Computed values

Task: estimate the r2SCAN meta-GGA result for cesium lithium chloride (CsLiCl2) (P4/nmm, #129).
Answer: unit cell volume 228.2 Å³, number of formula units Z 2 and volume per atom 28.53 Å³

Task: estimate the HSE06 hybrid DFT result for CuAl3As2Te2 (P-4m2, #115).
Answer: cell volume V 201.0 Å³, number of atoms in the cell 8 and volume per atom 25.13 Å³

Q: What does r2SCAN meta-GGA give for Zr6SnBAs (P-6, #174)?
A: The volume of the conventional unit cell is 178.2 Å³ and the number of formula units Z is 1.

Q: What does r2SCAN meta-GGA give for Ta4FeCo (I422)?
A: The volume of the conventional unit cell (12 atoms) is 184.5 Å³.